DFT results

We ran DFT-PBEsol on Cd2SnS2Te (space group No. 156) and found that its unit cell volume is 183.2 Å³ and its number of formula units Z is 1.
When CuAu-type NaBi is calculated with DFT-r2SCAN, the unit cell volume (2 atoms) is 56.50 Å³.
When the yttrium indium nitride YIn2N3 (space group No. 164) is calculated with revPBE, the unit cell volume is 83.79 Å³ and the number of atoms in the cell is 6.
We ran DFT-r2SCAN on barium orthosilicate (space group No. 173) and found that its unit cell volume (56 atoms) is 912.8 Å³.
We ran HISS on the lithium silver oxide LiAgO (space group No. 65) and found that its volume of the unit cell (Z = 4) is 145.9 Å³.
We ran DFT-r2SCAN on Zr3SbN (space group Cmcm) and found that its unit cell volume (Z = 4) is 364.4 Å³.
We ran DFT (LDA) on PdNi intermetallic (space group No. 166) and found that its conventional cell volume (hexagonal axes, 6 atoms) is 74.14 Å³.
We ran DFT-PBEsol on the yttrium indium nitride YInN2 (space group No. 156) and found that its unit cell volume is 67.16 Å³ and its number of atoms in the cell is 4.
When the lithium silver fluoride Li4AgF5 (space group No. 139) is calculated with DFT-PBEsol, the unit cell volume is 210.8 Å³ and the number of formula units Z is 2.
When the cesium thallium indium fluoride Cs2TlInF6 (space group No. 225) is calculated with DFT-r2SCAN, the unit-cell volume (40 atoms) is 846.0 Å³.
When SrIr2In3 (space group Cmcm) is calculated with DFT-r2SCAN, the unit cell volume is 533.3 Å³ and the number of formula units Z is 4.
When Nb6VRu intermetallic (space group No. 139) is calculated with DFT-r2SCAN, the unit cell volume (16 atoms) is 269.3 Å³.
When CsMn2P6O18 (space group No. 2) is calculated with PBE+U, the unit cell volume (27 atoms) is 415.5 Å³.
We ran SCAN on zinc-blende CdSe (space group F-43m) and found that its cell volume is 229.2 Å³ and its number of formula units Z is 4.
When Li9Bi2Sb (space group Immm) is calculated with DFT-PBEsol, the cell volume V is 430.0 Å³, the number of formula units Z is 2 and the volume per atom is 17.92 Å³.
We ran rigid-ion Morse (force field) on SnGe2O6 (space group No. 5) and found that its unit-cell volume (Z = 2) is 326.4 Å³ and its volume per atom is 18.13 Å³.